First-principles data

With r2SCAN with HSE06 band edges, we obtain for Al vacancy in Al2AsP (P-4m2) (remark: further charges may be stable) a no-phonon line energy for electron trapping by the defect in charge state 0 of 1.02 eV, a Franck–Condon relaxation energy on electron trapping by the 0 charge state of 0.25 eV, an avg. phonon energy (e⁻ capture at q = 0) of 27 meV, a lower bound on the HR factor for electron capture at charge 0 of 9.2, a classical energy barrier to non-radiative electron capture by the defect in charge state 0 of 0.58 eV and a PL peak position for radiative electron capture by the 0 charge state of 0.76 eV. With r2SCAN, against HSE06's band edges, we obtain for substitutional molybdenum on the hafnium site in hafnium titanium oxide (Hf7TiO16) (P-1, no. 2) a donor ionization energy of 1.91 eV and a depth of the deepest CTL from the closest band edge of 2.18 eV. With r2SCAN+rVV10 with HSE06 band edges, we obtain for F on Te's site in Ag2InGaTe4 (I-4) (in the growth that favours it most) an E_form at the VBM (q = +1) of 1.26 eV, an E_form at the VBM (q = 0) of 2.01 eV and an E_form at the VBM (q = -1) of 2.38 eV. Calculations on the La-Y-Sc compound La12Y6Sc (R-3, no. 148) with r²SCAN yield an Y–Y nearest-neighbor distance of 3.56 angstrom, a La–La nearest-neighbor distance of 3.63 angstrom and a distance between the nearest yttrium and scandium atoms of 3.64 angstrom. Calculations on potassium sodium magnesium hydride (KNa2Mg2H7) (I4/mmm, no. 139) with r2SCAN+rVV10 yield a mass density of 1.57 g/cc, a formation energy with respect to competing phases of 14 meV/atom and a cohesion energy of 2.26 eV atom⁻¹. Calculations on Fe8Al3 (R-3m) (spins ferromagnetic) with OFR2 yield a mean atomic volume of 11.6 A^3/atom. Calculations on Rb5VO4F2 (Amm2) with r2SCAN shifted to the HSE06 gap yield a refractive index in the long-wavelength limit of 1.62, a high-frequency relative permittivity of 2.63, a real part of the complex refractive index at 589 nm of 1.64, a Δn (long-wavelength limit) of 0.004, a Δn at 589 nm of 0.004 and an Abbe value of 36. Calculations on rubidium calcium cadmium oxide (Rb2CaCd2O4) (C2/m, no. 12) (evaluated at temperature T = 300 K) with r²SCAN yield a third- to second-order force ratio F3/F2 in percent at classical thermal displacements of 24, a Γ_4ph as a percentage of Γ_total for heat-carrying phonons of 8 and a wave-like tunneling share of κL in percent of 7.